{"compound": "NpLiF5", "space_group": "C2/c, no. 15", "method": "DFT (r2SCAN)", "electron density of states mass [m_e]": 46, "effective density of conduction states at 300 K [per cm³]": 7.9e+21, "distance to the next conduction band of its spin [eV]": 0.02, "hole density of states mass [m_e]": 44, "effective density of valence states at 300 K [per cm³]": 7.3e+21, "distance to the next valence band of its spin [eV]": 0.16}
{"compound": "SnCd3Cl8", "space_group": "R-3m, no. 166", "method": "r²SCAN+rVV10", "electron density of states mass [m_e]": 0.46, "effective density of conduction states at 300 K [per cm³]": 7.9e+18, "distance to the next conduction band [eV]": 0.76, "hole mass [m_e]": 2.4, "hole density of states mass [m_e]": 8.8, "effective density of valence states at 300 K [per cm³]": 6.5e+20}
{"compound": "scheelite-type praseodymium(III) arsenate", "method": "DFT (r2SCAN)", "electron density of states mass [m_e]": 1.4, "effective density of conduction states at 300 K [per cm³]": 4e+19, "distance to the next conduction band [eV]": 0.89, "hole mass [m_e]": 5.6, "hole density of states mass [m_e]": 11, "effective density of valence states at 300 K [per cm³]": 8.6e+20}
{"compound": "Sr2Ca6Mn7TiO24", "space_group": "P1", "method": "r²SCAN+U", "electron density of states mass [m_e]": 0.69, "effective density of conduction states at 300 K [per cm³]": 1.4e+19, "distance to the next conduction band of its spin [eV]": 0.31, "distance to the conduction bottom of the other spin [eV]": 0.43, "hole mass [m_e]": 4.0, "hole density of states mass [m_e]": 4.2}
{"compound": "Ag2Se2O7", "space_group": "P21/c", "method": "DFT (r2SCAN)", "electron density of states mass [m_e]": 0.43, "effective density of conduction states at 300 K [per cm³]": 7e+18, "distance to the next conduction band [eV]": 1.13, "hole mass [m_e]": 2.5, "hole density of states mass [m_e]": 3.3, "effective density of valence states at 300 K [per cm³]": 1.5e+20}
{"compound": "MoSn2NaF8", "space_group": "P-1, no. 2", "method": "r²SCAN+U", "electron density of states mass [m_e]": 0.57, "effective density of conduction states at 300 K [per cm³]": 1.1e+19, "distance to the next conduction band of its spin [eV]": 1.04, "distance to the conduction bottom of the other spin [eV]": 0.21, "hole mass [m_e]": 3.7, "hole density of states mass [m_e]": 3.0}
{"compound": "Cr3InMg2S8", "space_group": "R-3m, no. 166", "method": "DFT (r2SCAN)", "electron density of states mass [m_e]": 3.8, "effective density of conduction states at 300 K [per cm³]": 1.9e+20, "distance to the next conduction band of its spin [eV]": 0.04, "hole mass [m_e]": 1.9, "hole density of states mass [m_e]": 3.5, "effective density of valence states at 300 K [per cm³]": 1.6e+20}
{"compound": "IrTiBaO6", "space_group": "P312, no. 149", "method": "DFT (r2SCAN)", "electron density of states mass [m_e]": 5.0, "effective density of conduction states at 300 K [per cm³]": 2.8e+20, "distance to the next conduction band of its spin [eV]": 0.13, "hole mass [m_e]": 10, "hole density of states mass [m_e]": 14, "effective density of valence states at 300 K [per cm³]": 1.3e+21}
{"compound": "iron orthotantalate (FeTaO4)", "space_group": "Cmm2, no. 35", "method": "r²SCAN+U", "electron density of states mass [m_e]": 4.4, "effective density of conduction states at 300 K [per cm³]": 2.3e+20, "distance to the next conduction band of its spin [eV]": 0.02, "distance to the conduction bottom of the other spin [eV]": 0.29, "hole mass [m_e]": 1.5, "hole density of states mass [m_e]": 3.3}
{"compound": "CuTb3SiSe7", "space_group": "P6_3, no. 173", "method": "DFT (r2SCAN)", "electron density of states mass [m_e]": 1.1, "effective density of conduction states at 300 K [per cm³]": 2.8e+19, "distance to the next conduction band [eV]": 0.46, "hole mass [m_e]": 1.0, "hole density of states mass [m_e]": 1.9, "effective density of valence states at 300 K [per cm³]": 6.5e+19}
{"compound": "PuSc2Tl3Se6", "space_group": "C2/m, no. 12", "method": "r²SCAN+rVV10", "electron density of states mass [m_e]": 13, "effective density of conduction states at 300 K [per cm³]": 1.2e+21, "distance to the next conduction band of its spin [eV]": 0.01, "hole mass [m_e]": 12, "hole density of states mass [m_e]": 3.4, "effective density of valence states at 300 K [per cm³]": 1.6e+20}
{"compound": "C10H12BrNO4", "space_group": "P-1, no. 2", "method": "r²SCAN+rVV10", "electron density of states mass [m_e]": 10, "effective density of conduction states at 300 K [per cm³]": 8.2e+20, "distance to the next conduction band [eV]": 0.06, "hole mass [m_e]": 15, "hole density of states mass [m_e]": 11, "effective density of valence states at 300 K [per cm³]": 9.1e+20}